Ni12IrGe3 [P4/mmm] was studied in r2SCAN, where its orbital-resolved DOS at EF for Ni 3d (eV⁻¹ per Ni atom) equals 0.91, its orbital-resolved DOS at EF for Ir 5d (eV⁻¹ per Ir atom) equals 1.04, its orbital-resolved DOS at EF for Ge 4s (eV⁻¹ per Ge atom) equals 0.031 and its orbital-resolved DOS at EF for Ge 4p (eV⁻¹ per Ge atom) equals 0.17.
Within r2SCAN, monoclinic FePt3 [C2/m] is found to have an orbital-resolved DOS at EF for Fe 3d (eV⁻¹ per Fe atom) of 0.67 and an orbital-resolved DOS at EF for Pt 5d (eV⁻¹ per Pt atom) of 0.74.